Simulation summary

At the PBEsol level, LaNi7O12 (space group Im-3) (at 6 GPa) shows a density of states within about 0.4 eV of the Fermi energy of 0.670 states/eV per atom, a spin polarization near the Fermi level of -18.95 % and a highest spin magnetic moment among all atomic sites of 0.434 μ_B.
According to PBEsol, Pt₅Cu₂Al₇ (space group Cmmm, orthorhombic) has a density of states within about 0.4 eV of the Fermi energy of 0.243 states/eV per atom.
According to BEEF-vdW, Np2Pd2In (space group P4/mbm) (remark: not the ground state; doubtful: the cells may be in different spin or electronic states, so their differences needn't come from the stated change) has a density of states within about 0.4 eV of the Fermi energy of 2.313 states/eV per atom and a spin polarization near the Fermi level of 74.04 %.
According to optB88-vdW, a neutral molybdenum-on-selenium antisite (next to 2 Mo and 1 Nb) in NbMoS₂Se₂ (space group P1̄, triclinic) (24 atoms/cell) has a density of states within about 0.4 eV of the Fermi energy of 0.430 states/eV per atom.
According to r²SCAN+SOC, TiSi (titanium monosilicide) (space group P2₁/m, monoclinic) has a density of states within about 0.4 eV of the Fermi energy of 0.438 states/eV per atom.
According to PBEsol, Zr3MoAl2N2 (space group P3m1) has a density of states within about 0.4 eV of the Fermi energy of 0.433 states/eV per atom.
According to vdW-DF-C09, Zr3IrCoNiAl3 (space group P-62m) has a density of states within about 0.4 eV of the Fermi energy of 0.529 states/eV per atom.
At the v2-sregTM level, a zirconium-on-hafnium substitution in Hf₄SiP (space group P4/mcc, tetragonal) (1 in every 16 substituted) shows a density of states within about 0.4 eV of the Fermi energy of 0.391 states/eV per atom.
According to HSE06, neutral interstitial silicon in SnSi₁₅ (space group P3m1, trigonal) (64 atoms/cell) (remark: doubtful: a label or description may not fit the structure that was computed) has a density of states within about 0.4 eV of the Fermi energy of 0.059 states/eV per atom.
According to PBEsol, neutral interstitial oxygen in Mg₆CrMnO₈ (space group P4/mmm, tetragonal) (32 atoms/cell) has a density of states within about 0.4 eV of the Fermi energy of 0.091 states/eV per atom, a spin polarization near the Fermi level of 39.42 %, a cell spin magnetic moment of 16 μ_B and a highest spin magnetic moment among all atomic sites of 3.955 μ_B.
According to r2SCAN, Zr₂PS₂ (space group C2/m, monoclinic) has a density of states within about 0.4 eV of the Fermi energy of 0.323 states/eV per atom.
At the WC level, Co2AgCu (space group R-3m) (spins up-down-up-down) shows a density of states within about 0.4 eV of the Fermi energy of 1.527 states/eV per atom and a highest spin magnetic moment among all atomic sites of 1.332 μ_B.